Calculated properties

AuNiLa (space group C2/m); DFT-r2SCAN; ε″ (interband, 3 eV): 11; ε″ (interband, 5 eV): 7.1